Computed values

Q: What does r2SCAN meta-GGA give for Y on CdTe(110)?
A: The interfacial energy γ is -2.07 J/m^2.

Task: estimate the r2SCAN meta-GGA result for Cu on GaP(110).
Answer: interfacial energy γ 1.10 J/m^2

Q: What does r2SCAN meta-GGA give for TaC on O-terminated diamond(111)?
A: The interfacial energy γ is -4.59 J/m^2.

Q: What does r2SCAN meta-GGA give for Tl on N-terminated diamond(111)?
A: The interfacial energy γ is 3.26 J/m^2.

Q: What does r2SCAN meta-GGA give for Pt2Ge on GaN(10-10)?
A: The interfacial energy γ is 1.18 J/m^2.

Q: What does r2SCAN meta-GGA give for YGe on ZnO(10-10)?
A: The interfacial energy γ is -2.52 J/m^2.

Task: estimate the r2SCAN meta-GGA result for HfIr3 on SiGe(001).
Answer: interfacial energy γ 0.32 J/m^2

Q: What does r2SCAN meta-GGA give for IrO2 on 3C-SiC(110)?
A: The interfacial energy γ is -4.56 J/m^2.

Task: estimate the r2SCAN meta-GGA result for TaRu on CdZnTe2(001).
Answer: interfacial energy γ 0.74 J/m^2

Q: What does r2SCAN meta-GGA give for Sc3RuC4 on Ge(100)?
A: The interfacial energy γ is 0.05 J/m^2.

Task: estimate the r2SCAN meta-GGA result for Ti5Si3 on Si(110), with Y segregation.
Answer: interfacial energy γ 0.10 J/m^2

Q: What does r2SCAN meta-GGA give for W5Si3 on Si(111), with Pt segregation?
A: The interfacial energy γ is 0.83 J/m^2.

Q: What does r2SCAN meta-GGA give for V on α-Ga2O3(0001)?
A: The interfacial energy γ is -3.12 J/m^2.

Task: estimate the r2SCAN meta-GGA result for Cu on GaAs(001).
Answer: interfacial energy γ 1.27 J/m^2

Q: What does r2SCAN meta-GGA give for TaRu on ZnO(000-1)?
A: The interfacial energy γ is -1.16 J/m^2.

Task: estimate the r2SCAN meta-GGA result for ScH2 on β-Ga2O3(010).
Answer: interfacial energy γ -1.32 J/m^2

Task: estimate the r2SCAN meta-GGA result for TiAl2 on β-Ga2O3(001).
Answer: interfacial energy γ -1.85 J/m^2

Q: What does r2SCAN meta-GGA give for Ho on SiGe(100)?
A: The interfacial energy γ is -2.57 J/m^2.

Task: estimate the r2SCAN meta-GGA result for Sb on InAlAs2(110).
Answer: interfacial energy γ 0.631 J/m^2

Task: estimate the r2SCAN meta-GGA result for PtSi on ZnTe(001).
Answer: interfacial energy γ 0.95 J/m^2

Task: estimate the r2SCAN meta-GGA result for Re2P on AlGaN2(000-1).
Answer: interfacial energy γ 2.30 J/m^2

Task: estimate the r2SCAN meta-GGA result for ScIr2 on 3C-SiC(110).
Answer: interfacial energy γ 1.27 J/m^2

Q: What does r2SCAN meta-GGA give for Zr5Pb3 on AlGaN2(0001)?
A: The interfacial energy γ is 1.00 J/m^2.

Q: What does r2SCAN meta-GGA give for Cr3Si on Si(111), with Ga segregation?
A: The interfacial energy γ is 1.49 J/m^2.